First-principles data

## CsInPo2 (space group I4/mcm, No. 140)
r2SCAN+rVV10 results
unit cell volume (Z = 4): 657.3 Å³
volume per atom: 41.08 Å³

## Y2ZrRh3 (space group P-3m1)
N12 results
unit cell volume (6 atoms): 113.0 Å³

## Cu2In (space group Cmcm, No. 63)
HISS results
unit cell volume (12 atoms): 182.7 Å³
volume per atom: 15.23 Å³

## Y4P2S3 (space group P-6m2)
GGA-PBE results
unit cell volume: 223.1 Å³
number of atoms in the cell: 9

## TiCl4 (space group P21/c, No. 14)
revTPSS results
remark: it relaxed far from the starting structure
unit cell volume (Z = 4): 1046 Å³
volume per atom: 52.28 Å³

## Sc4Ni2Pt (space group R-3m, No. 166)
r²SCAN results
unit cell volume (hexagonal axes, 21 atoms): 377.4 Å³
volume per atom: 17.97 Å³

## AlSi3N5 (space group R3m, No. 160)
r²SCAN results
unit cell volume (hexagonal axes, 27 atoms): 264.1 Å³

## AlB5P6 (space group Amm2, No. 38)
PBE+D3(BJ) results
unit cell volume: 392.0 Å³
number of atoms in the cell: 24
volume per atom: 16.33 Å³